Simulation summary

At the DFT-HSE06 level, Zn2CuKS3 in P42/mmc, No. 131 shows a calculated least direct gap of 1.71 eV. According to r2SCAN+rVV10, VRbCl3F3 in P1, No. 1 (spin-restricted) has a density of 2.97 g/cm³ and a cohesive energy of 3.87 eV/atom. At the DFT-r2SCAN level, ScSbSi2Te6 in R3, No. 146 shows a density-of-states mass of the electrons of 4.70 mₑ, an electron mass in the lightest direction in r2SCAN of 0.97 mₑ, an electron mass in the heaviest direction in r2SCAN of 12.25 mₑ, an electrons' distance to the next band at their edge of 0.48 eV, a density-of-states mass of the holes of 2.98 mₑ and a hole mass in the lightest direction of 0.55 mₑ. At the r2SCAN+rVV10, averaged at 300 K level, SnCsICl2 in P4/mbm, No. 127 shows a mean hole mass of 0.11 mₑ. At the r2SCAN+rVV10 level, DyLiRb2Cl6 in I4/m, No. 87 shows a density of 3.43 g/cm³ and an energy above competing phases of -12 meV/atom. According to DFT-HSE06, Cs2Pb3Te3Cl2 in I4/mmm has a calculated least direct gap of 1.58 eV. According to DFT-HSE06, Ir3TeBr7 in Cm, No. 8 has a calculated least direct gap of 2.09 eV. According to DFT-r2SCAN, RuNbAs in F-43m, No. 216 has an electronic permittivity of 19.93, a lowest optical vibration of 201 cm⁻¹, a highest vibration at Γ, with the longitudinal shift of 316 cm⁻¹, a largest principal refractive index of 4.46 and a mean Born charge of Ru of -7.23 e. At the DFT (LDA) level, alpha-nickel(II) sulfide in P63/mmc, No. 194 (-0.8% uniaxial deformation along [1-100]) (remark: doubtful) shows a mean Fermi velocity of 3.517 10⁵ m/s. At the DFT (LDA) level, SnTiSr2O6 in Pmm2, No. 25 (at a pressure of 2.5 GPa) (remark: doubtful) shows a hole mass (harmonic mean over directions) of 1.074 m_e. According to r2SCAN+rVV10, antiperovskite InY3C has a plasmonic quality −ε1/ε2 at 633 nm of 0.00, a reflectance at 633 nm of 45 %, a transmittance of daylight through a film 10 nm thick of 28 %, a contrast of the reflectance between polarisations at 633 nm of 0 points, a mean ε2 of the transitions between bands from 800 to 2500 nm of 16.3 and a mean absorption of a small sphere in water from 700 to 1350 nm of 4.5 μm² per μm³. At the DFT-r2SCAN level, Al2Gd3CN3 in R3m, No. 160 shows a density of 7.66 g/cm³, an energy above competing phases of 186 meV/atom, a cohesive energy of 5.71 eV/atom and a states at Fermi level of 0.19 per eV per atom.